Calculated properties

When hexagonal Al4Ho3Sc2 in No. 193 is calculated with r²SCAN, the average interband ε2 from 800 to 2500 nm is 43.8, the mean absorption cross section per unit volume of a small sphere in water at wavelengths from 700 to 1350 nm is 4.9 μm² per μm³ and the mean absorption cross section per unit volume of a small sphere in water at wavelengths from 400 to 700 nm is 21.6 μm² per μm³.